Computed values

At the DFT-HSE06 level, ZrNbSn (I4/mmm) (+2% biaxial strain in the (110) plane) shows a computed energy gap of 0.00 eV.
At the DFT-HSE06 level, In₂SbTe (P4/mmm) shows a computed energy gap of 0.00 eV.